At the r²SCAN level, TiTa3 [C2/m] shows a unit cell volume of 285.4 Å³ and a number of formula units Z of 4. According to GGA-PBEsol, ordered In0.5Al0.5As0.5Sb0.5 [R3m] has a volume of the unit cell (hexagonal axes, 12 atoms) of 341.9 Å³. According to DFT-LDA, ZrTiI8 [C2] has a cell volume of 704.2 Å³, a number of formula units Z of 2 and a volume per atom of 35.21 Å³. At the r2SCAN-L level, TaNiCu2 [P4mm] shows a cell volume V of 52.23 Å³ and a number of atoms in the cell of 4. According to DFT-LDA, ordered Ba0.5Sr0.5 [Pm-3m] has a unit-cell volume of 102.1 Å³ and a number of atoms in the cell of 2. At the r2SCAN+rVV10 level, silicon diphosphate [P6_3/m] shows a volume of the conventional unit cell (20 atoms) of 228.8 Å³ and a volume per atom of 11.44 Å³. At the GFN1-xTB (tight binding) level, GeSi2 [C2/m] shows a unit cell volume of 273.0 Å³, a number of atoms in the cell of 12 and a volume per atom of 22.75 Å³. According to SevenNet-l3i5 (machine-learned potential), Fe7InC2 [Fm-3m] has a volume of the conventional unit cell of 444.3 Å³ and a number of atoms in the cell of 40.